First-principles data

| compound | symmetry | system | method | peak figure of merit with holes at 600 K for the lattice scaled from 300 K |
|---|---|---|---|---|
| orthorhombic ZrSnTe<sub>3</sub> | Fddd, no. 70 | temperature: 600, bands: hse06, carriers: holes, doping: 19 | derived from AMSET without the carriers' screening of phonons (r2SCAN's bands fitted to HSE06's, with spin-orbit coupling), and from the phonons' Boltzmann equation (r2SCAN) | 1.06 |
| Lu2TeS2 | Immm | - | derived from AMSET without the carriers' screening of phonons (r2SCAN's bands fitted to HSE06's, with spin-orbit coupling), and from the phonons' Boltzmann equation (r2SCAN+rVV10) | 0.137 |
| cubic AgCu<sub>3</sub>O<sub>2</sub> | I4<sub>1</sub>32, no. 214 | temperature: 600, bands: hse06, carriers: holes, doping: 19 | derived from AMSET without the carriers' screening of phonons (r2SCAN's bands fitted to HSE06's, with spin-orbit coupling), and from the phonons' Boltzmann equation (r2SCAN+U) | 0.4 |
| monoclinic ordered Cd<sub>0.5</sub>Zn<sub>0.5</sub>Te<sub>0.75</sub>Se<sub>0.25</sub> | C2, no. 5 | - | derived from AMSET without the carriers' screening of phonons (r2SCAN's bands fitted to HSE06's, with spin-orbit coupling), and from the phonons' Boltzmann equation (r2SCAN+rVV10) | 0.27 |